Computed values

[r2SCAN+U+rVV10] monoclinic FeMgOCl₃ (space group P2₁/m): net moment = 0.00 μB per formula unit
[r²SCAN] rhombohedral potassium praseodymium oxide KPrO₂ (space group R3̄m) (remark: 4f moments left out): total magnetic moment = 0.00 μB/formula unit
[r²SCAN] rhombohedral LaY₂Ni₉ intermetallic (space group R3̄m): net moment = 1.65 μB/formula unit
[RPBE] CdCuO2 (space group P3m1): total spin moment per formula unit = 0.34 μB
[r²SCAN] tetragonal sodium nickel fluoride NaNi₄F₁₃ (space group I4̄): total spin moment = 0.00 μB/formula unit
[r²SCAN] cubic VCrMn₂ intermetallic (space group Fm3̄m): total magnetic moment = 1.0 μB per formula unit
[SCAN+rVV10] Ti2Mn2Ir2AlGe (space group P-4m2) (remark: another spin order may be lower): net moment = 0.88 μB per formula unit
[r²SCAN] rhombohedral sodium magnesium aluminum fluoride Na₅Mg₂AlF₁₂ (space group R3): total magnetic moment = 0.00 μB/formula unit
[r2SCAN+rVV10] monoclinic indium gallium sulfide InGaS₂ (space group P2/m): net magnetic moment per formula unit = 0.00 μB
[TPSS] monoclinic manganese lead sulfide MnPbS₂ (space group C2/m): magnetic moment = 0.00 μB per formula unit
[r²SCAN] monoclinic WFePt₆ intermetallic (space group C2/m): magnetic moment per formula unit = 4.2 μB
[r²SCAN] rhombohedral Cr₂S₃ (space group R3̄): net moment = 0.00 μB per formula unit
[r²SCAN] Rb2LiLaBr6 (space group Fm-3m): net magnetic moment = 0.00 μB/formula unit
[r²SCAN] orthorhombic Zr₂Ge₃Si (space group Pmma): magnetic moment per formula unit = 0.00 μB
[GGA-PBE] tetragonal europium germanide EuGe (space group P4/mmm): total magnetic moment = 0.00 μB per formula unit
[r2SCAN+rVV10] orthorhombic tin sulfide SnS (space group Pca2₁): magnetic moment per formula unit = 0.00 μB
[r2SCAN+U+rVV10] monoclinic NiTeI₂ (space group P2₁/m): net moment per formula unit = 0.00 μB
[r²SCAN] orthorhombic cesium copper gold sulfide Cs₂CuAuS₄ (space group Amm2): net moment = 0.00 μB per formula unit
[r2SCAN+rVV10] tetragonal iridium vanadium oxide IrVO₄ (space group P4̄2₁m): total magnetic moment = 0.00 μB per formula unit
[B3LYP] tetragonal SiS₂ (space group I4̄2d): net magnetic moment = 0.00 μB/formula unit
[r2SCAN+rVV10] Cr3Pt2Au3 (space group Cmmm) (remark: not the ground state): magnetic moment = 12.47 μB/formula unit
[HSE] rhombohedral LuAlB₂O₆ (space group R3̄): magnetic moment per formula unit = 0.00 μB
[GGA-PBEsol] WV2CrN4 (space group Cmmm) (remark: another spin order may be lower): net magnetic moment per formula unit = 1.51 μB
[GGA-PBEsol] cubic TaFe₄Zn intermetallic (space group F4̄3m): net magnetic moment = 5.57 μB per formula unit